First-principles data

In₂SiSeS₂ (space group P1̄) / r²SCAN+rVV10 / isochoric heat capacity CV at T = 50 K: 67.2 J/(mol K) / isochoric heat capacity CV at T = 100 K: 97.8 J/(mol K) / isochoric heat capacity CV at T = 200 K: 124.8 J/(mol K) / isochoric heat capacity CV at T = 298 K: 136.2 J/(mol K) / isochoric heat capacity CV at T = 600 K: 145.8 J/(mol K) / isochoric heat capacity CV at T = 1000 K: 148.2 J/(mol K)
NdZnSbO (space group P4/nmm) / r2SCAN / isochoric heat capacity CV at T = 50 K: 34.4 J/(mol K) / isochoric heat capacity CV at T = 100 K: 62.0 J/(mol K) / isochoric heat capacity CV at T = 200 K: 83.6 J/(mol K) / isochoric heat capacity CV at T = 298 K: 91.2 J/(mol K) / isochoric heat capacity CV at T = 600 K: 97.6 J/(mol K) / isochoric heat capacity CV at T = 1000 K: 98.8 J/(mol K)